Simulation summary

[r2SCAN+rVV10] TiTa2VSi8 (C2), neutral Si vacancy (next to 4 Si, 2 Ta and 2 V), 36-atom cell, from the pure elements (remark: doubtful: it includes the strain energy of another functional's geometry): defect formation enthalpy ΔHf = 0.0 eV